Simulation summary

| formula | symmetry | functional | result |
|---|---|---|---|
| Zn₂Sn₂AsP₃ | C2, #5 | r2SCAN meta-GGA | mean Bader charge (Zn) 0.65 e; mean Bader charge (Sn) 0.98 e; mean Bader charge (As) -0.71 e; mean Bader charge (P) -0.85 e |
| Ag2Zn3O4 | Cc | r2SCAN meta-GGA | volume 13.1 Å³/atom |